First-principles data

formula	space group	case	functional	net magnetic moment μ [Bohr magnetons per atom]
Ta$_{4}$FeAl	P4/mcc, tetragonal	-	r2SCAN meta-GGA	0.00
Ni$_{7}$Ag	Fm$\bar{3}$m, cubic	cell parameters taken from Pd$_{7}$Ag	DFT-LDA	0.56
MgCdZn2Te4	I-42m	-	r2SCAN+rVV10	0.00
ordered Rb$_{0.5}$K$_{0.5}$AlTaO$_{3}$F$_{3}$	Imm2, orthorhombic	-	r2SCAN meta-GGA	0.00